When AgMg15Si8O32 (C2/m) is calculated with r2SCAN0 (remark: the magnetic order is undecided), the net magnetisation is 1.00 μB per formula unit. When TaVN2 (P-6m2) is calculated with r2SCAN, the net magnetisation is 0.00 μB per formula unit. When RbCuCl3 (P63/mmc) is calculated with r2SCAN+rVV10, the net magnetisation is 1.0 μB per formula unit. When TlGdAgTe4 (P4/nmm) is calculated with r2SCAN+rVV10, the net magnetisation is 0.00 μB per formula unit. When Ag5VS4Br2 (Amm2) is calculated with r2SCAN, the net magnetisation is 0.00 μB per formula unit. When Li5RuO4 (C2/m) is calculated with SCAN+rVV10 (remark: other calculations of this phase find no net moment), the net magnetisation is 3.0 μB per formula unit. We ran MS-PBEl on VAu2 (Cmcm) and found that its net magnetisation is 0.00 μB per formula unit. When CrPt (P4/mmm) is calculated with LDA, the net magnetisation is 0.44 μB per formula unit. When TmNi2Ge (Pnma) is calculated with r2SCAN (remark: 4f moments left out), the net magnetisation is 0.00 μB per formula unit. When Mg3TeSe2 (P-3m1) is calculated with r2SCAN+rVV10, the net magnetisation is 0.00 μB per formula unit. We ran LDA on CoNiSi2 (Pmm2) and found that its net magnetisation is 0.00 μB per formula unit. When KNaMnF4 (I4mm) is calculated with PW91, the net magnetisation is 0.00 μB per formula unit. When Ba3Ag3Cd2 (Cmcm) is calculated with r2SCAN, the net magnetisation is 0.00 μB per formula unit. When LiMnAs (P4/nmm) is calculated with r2SCAN, the net magnetisation is 0.00 μB per formula unit. When NaBaRhH4 (P4/nmm) is calculated with r2SCAN, the net magnetisation is 0.00 μB per formula unit. We ran LDA on CrVZrN3 (P3m1) (remark: another spin order may be lower) and found that its net magnetisation is 2.07 μB per formula unit. When VCoB2 (Amm2) is calculated with r2SCAN (remark: the magnetic order is undecided), the net magnetisation is 1.53 μB per formula unit. We ran r2SCAN on rocksalt ZrC (Fm-3m) and found that its net magnetisation is 0.00 μB per formula unit. We ran r2SCAN+U on NiIrO4 (Cmmm) and found that its net magnetisation is 0.00 μB per formula unit. When PdHf2O5 (P-1) is calculated with r2SCAN (remark: the magnetic order is undecided), the net magnetisation is 0.07 μB per formula unit. We ran r2SCAN on Cu3Au3Nb2Te8 (R3m) and found that its net magnetisation is 0.00 μB per formula unit. We ran PBEsol+SOC on Co4Ir2Ni3 (C2/m) (remark: another spin order may be lower) and found that its net magnetisation is 8.33 μB per formula unit. We ran r2SCAN on Ba8Rh7 (Pm-3m) and found that its net magnetisation is 0.00 μB per formula unit. When MnW(PO4)2 (P21/m) is calculated with r2SCAN+U, the net magnetisation is 0.00 μB per formula unit.